Compound  Space group  Case  Functional  Remark  Result  measured
Nb2Co3Ge  P63/mmc  (20-21) surface  r2SCAN  -  surface energy γ 2.48 J m⁻²  -
monoclinic zirconium(IV) oxide  -  complex of C on the O site and Ti on the Zr site  r2SCAN  the host may rearrange around C_O–Ti_Zr(+6); C_O–Ti_Zr(+6) may not be converged  metastable transition level ε(5+/6+) measured from the VBM 2.33 eV  -
TiFe2P2  P-3m1  -  r2SCAN  -  free-carrier plasma frequency 2.57 eV; Fermi-surface rms average of vF 2.34 ×10⁵ m/s; λ × ρ0 18.3 ×10⁻¹⁶ Ω m²; minimum plasma frequency 2.29 eV; max. plasma freq. 3.06 eV; resistivity–mean free path product along the best axis 13.6 ×10⁻¹⁶ Ω m²  -
Ba2ZnBiAs  P21/m  -  HSE06 with spin–orbit coupling  -  undoped electrical conductivity normalised by relaxation time τ (third principal axis, 300 K) 1.3e-05 ×10¹⁸ per Ω m s; undoped electrical conductivity normalised by relaxation time τ (third principal axis, 600 K) 0.011 ×10¹⁸ per Ω m s; undoped electrical conductivity normalised by relaxation time τ (third principal axis, 900 K) 0.11 ×10¹⁸ per Ω m s  -
dolomite-type SrSn(BO3)2  R-3  holes  r²SCAN with spin–orbit coupling  -  maximum power factor per unit relaxation time (PF/τ) at 300 K 19 ×10¹⁰ W/(m K² s); maximum power factor per unit relaxation time (PF/τ) at 600 K 27 ×10¹⁰ W/(m K² s); maximum power factor per unit relaxation time (PF/τ) at 900 K 31 ×10¹⁰ W/(m K² s)  -
Ti2VGa  P4/mmm  -  r2SCAN  -  formation energy -0.32 eV per atom  -
hauerite (MnS2)  Pa-3  -  optB86b-vdW  -  elastic stiffness coefficient c33 360 GPa; elastic stiffness coefficient c44 79.9 GPa; elastic stiffness coefficient c66 79.9 GPa  -
MgCd2ZnTe4  I-4  electrons  r²SCAN with spin–orbit coupling  -  thermoelectric power at 600 K and a carrier density of 1e+18 cm⁻³ -327 μV K⁻¹; thermoelectric power at 600 K and a carrier density of 1e+19 cm⁻³ -149 μV K⁻¹; thermoelectric power at 600 K and a carrier density of 1e+20 cm⁻³ -58 μV K⁻¹  -
fcc calcium metal  -  -  MS2  -  bulk modulus K 18 GPa  bulk modulus = 17.4 GPa (isothermal, piston-cylinder compression)
TiSb2  I4/mcm  (101) surface, ending in Sb over Ti  r2SCAN  -  WF 4.31 eV  -
Sc3GaO  P63/mmc  -  r2SCAN  -  bare Drude plasma energy 2.62 eV; unscreened plasma energy (minimum over polarisation directions) 2.52 eV; lowest plasmon energy ħω_pl 13.56 eV; total solar absorptance of an opaque surface 51 %; visible transmittance T_vis at a film thickness of 10 nm 35 %; spectral width of the indefinite-permittivity range 0.00 eV  -
ZnAlON  Pmc21  conduction electrons  r²SCAN with spin–orbit coupling  -  thermoelectric power at 300 K and a carrier density of 1e+18 cm⁻³ -335 μV K⁻¹; thermoelectric power at 300 K and a carrier density of 1e+19 cm⁻³ -153 μV K⁻¹; thermoelectric power at 300 K and a carrier density of 1e+20 cm⁻³ -42 μV K⁻¹  -
Zn2Ge2P3Sb  C2  -  PET-OMat-S+D3(BJ) (machine-learned potential)  -  lowest zone-centre optic mode frequency (negative when imaginary) 74.62 cm^-1  -
Cu2Al2Te3S  C2  electrons  r²SCAN with spin–orbit coupling  -  maximum power factor per unit relaxation time (PF/τ) for Seebeck magnitudes ≥ 100 μV/K at 300 K 1.9 ×10¹⁰ W/(m K² s); maximum power factor per unit relaxation time (PF/τ) for Seebeck magnitudes ≥ 100 μV/K at 600 K 29 ×10¹⁰ W/(m K² s)  -
KCu2Mg2V3O12  C2/c  -  r²SCAN shifted to the HSE06 gap  -  refractive index (589 nm, 23° from c) 1.94; n(589 nm) at 46° from the a axis 2.02; refractive index at 589 nm for light polarized along b 2.06  -
Gd2NbO5  Pnma  -  r2SCAN  -  calculated Eg^dir 0.83 eV  -
Ti4ZrV3Ge4  I-42m  -  PET-MAD-S 1.6 (machine-learned potential)  -  mean atomic volume 15.9 Å³ per atom  -
Cs2RbNpCl6  P21/c  -  HSE06  -  calculated Eg^dir 3.84 eV  -
Mg2Pt2Zn  Immm  -  r2SCAN  -  Vzz at the Mg nucleus -1.40 ×10²¹ V/m²; electric field gradient asymmetry η at the magnesium nucleus 0.51; Mg quadrupolar coupling constant CQ (absolute value) 6.71 MHz; highest-frequency Mg NQR line 1.93 MHz; Vzz at the Zn nucleus 11.5 ×10²¹ V/m²; electric field gradient asymmetry η at the zinc nucleus 0.76  -
ScWMo4  C2/m  uniaxially strained by +1% along [001]  PBEsol  -  mean atomic volume 16.0 Å³ per atom  -
Ni3Ag6Sn2Bi  P3m1  -  WC  -  calculated energy gap 0.00 eV  -
LaY4S6  Cmcm  -  r2SCAN  -  ⟨q_Bader⟩(La) 1.87 e; ⟨q_Bader⟩(Y) 1.82 e; ⟨q_Bader⟩(S) -1.53 e  -
Ba2MnTeO6  Fm-3m  -  r2SCAN  not the ground state  lowest zone-centre optic mode frequency (negative when imaginary) 116.1 cm^-1  -
ordered W0.5Mo0.5Al  Pm  -  r2SCAN  -  ρ(300 K) 19.8 uOhm cm  -
Tm2Te5  Cmcm  -  r²SCAN, with independent particles  -  film extinction coefficient at 365 nm 1.70; n_film(365 nm) 3.15  -
TaRuTe4  Pmn21  -  r²SCAN+rVV10  -  minimum ruthenium–tellurium bond distance d_min 2.66 angstrom; minimum tantalum–tellurium bond distance d_min 2.67 angstrom  -
WP (tungsten monophosphide)  P-6m2  -  r2SCAN  -  real permittivity ε′ at 633 nm 8.1; dielectric loss factor ε″ at 633 nm wavelength 18  -
BaPdZn3  Pm-3m  -  PBEsol  -  bulk modulus K 62 GPa  -
Li3Mn3TiO8  P-1  -  r²SCAN+U  -  μ_0M_s 0.31 T  -
AgMnPuO6  P-31c  -  r²SCAN+U  -  Vzz at the Ag nucleus -2.75 ×10²¹ V/m²; electric field gradient asymmetry η at the silver nucleus 0.00; Vzz at the Mn nucleus -0.01 ×10²¹ V/m²; electric field gradient asymmetry η at the manganese nucleus 0.00; Mn quadrupolar coupling constant CQ (absolute value) 0.080 MHz; highest-frequency Mn NQR line 0.024 MHz  -
VFeCoIr  Pmmm  -  r²SCAN with spin–orbit coupling  -  magnetic polarization J (spin only) 0.64 T  -
Ag3Al5  Pmm2  -  MS-B86bl  -  electronic density of states near the Fermi level (within about 0.2 eV) 0.290 states/eV per atom  -